DFT results

Y2Co3AlGe4 in P-4m2 by r2SCAN meta-GGA -> volume 16.3 Å³/atom